Simulation summary

Compound & Space group & Functional & Electronic heat capacity coefficient γ$_{el}$ [mJ/(mol K²)] \\
\hline
LiC & Cmcm & PBEsol with the coupling to phonons & 1.33 \\
LiIrAl$_{2}$ & Fm$\bar{3}$m & PBEsol with the coupling to phonons & 5.27 \\
TiReTc$_{2}$ & I4/mmm & PBEsol with the coupling to phonons & 13.60 \\
YbBi$_{2}$ & Cmcm & PBEsol with the coupling to phonons & 5.33 \\
Cu$_{2}$ScS$_{4}$ & P$\bar{3}$m1 & PBEsol with the coupling to phonons & 5.06 \\
Ca$_{2}$CuH$_{6}$ & I4/mmm & PBEsol with the coupling to phonons & 3.22 \\
HfZnAl & Imma & PBEsol with the coupling to phonons & 6.15 \\
NaPdAg & Imma & PBEsol with the coupling to phonons & 2.80 \\
Tc$_{2}$AlSi$_{2}$ & I4/mmm & PBEsol with the coupling to phonons & 18.94 \\
Li$_{2}$Ca & Fd$\bar{3}$m & PBEsol with the coupling to phonons & 7.01 \\
LaIn3Te4 & Pm-3m & PBEsol with the coupling to phonons & 12.58 \\
LaCoSi$_{2}$ & Cmcm & PBEsol with the coupling to phonons & 7.79 \\
CaRh6P4 & P-6m2 & PBEsol with the coupling to phonons & 21.10 \\
CuBe$_{3}$ & P6$_{3}$/mmc & PBEsol with the coupling to phonons & 2.94 \\
LaRhGeSi & Cmcm & PBEsol with the coupling to phonons & 7.00 \\
Rh$_{3}$CdIn$_{2}$ & P$\bar{3}$m1 & PBEsol with the coupling to phonons & 2.47 \\
Hf$_{3}$NbPb$_{2}$C$_{2}$ & P3m1 & PBEsol with the coupling to phonons & 12.62 \\
Pd$_{2}$AgAuH$_{2}$ & Cmmm & PBEsol with the coupling to phonons & 3.89 \\
vulcanite CuTe & Pmmn & PBEsol with the coupling to phonons & 2.56 \\
Li$_{2}$HgAl & F$\bar{4}$3m & PBEsol with the coupling to phonons & 3.02 \\
Na$_{2}$AuPb & F$\bar{4}$3m & PBEsol with the coupling to phonons & 4.64 \\
Ac$_{2}$Cu & I4/mmm & PBEsol with the coupling to phonons & 17.08 \\
Nb2BN & Cmcm & PBEsol with the coupling to phonons & 4.01 \\
Zr$_{3}$TcH$_{8}$ & Pm$\bar{3}$m & PBEsol with the coupling to phonons & 13.56 \\
ScRhBi & F$\bar{4}$3m & PBEsol with the coupling to phonons & 9.18 \\